Neutral V_Ti (site 2 of 3) in HfTi6SiC4 (P-6m2, hexagonal) (48 atoms/cell) was studied in r²SCAN, where its DOS near EF (about ±0.4 eV) equals 0.423 states/eV per atom.